DFT results

compound  space group  method  result
VIr3 deposited on 4H-SiC(000-1)  -  r²SCAN  interface energy per unit area 1.32 J/m2
LaTa2Ni9  R-3m, #166  r²SCAN  ρλ figure of merit along the worst transport axis 20.0 ×10⁻¹⁶ Ω m²